Crystal & Symmetry & System & Method & Remark & Seebeck coefficient α for a doping density of 1e+18/cm³ at room temperature [μV/K] & Seebeck coefficient α for a doping density of 1e+19/cm³ at room temperature [μV/K] & Seebeck coefficient α for a doping density of 1e+20/cm³ at room temperature [μV/K] & Seebeck coefficient α for a doping density of 1e+21/cm³ at room temperature [μV/K] \\
\hline
ZrSe₂S & No. 11 & holes & r2SCAN + SOC & The undoped crystal's own electrons and holes change the coefficient by 10 μV/K or more up to 10¹⁸ per cm³ at 600 K and up to 10¹⁹ at 900 K, and the second set's often at heavier doping and lower temperature too. Those values, of which some even have their sign reversed, hang on the gap, and on giving electrons and holes the same relaxation time. r2SCAN usually makes a gap too narrow. HSE06 gives these bands a gap of 1.25 eV & 659 & 461 & 264 & 94 \\
ordered Ba₀.₂Sr₀.₈O & No. 12 & electron carriers & HSE06 + SOC & - & -493 & -302 & -138 & -38 \\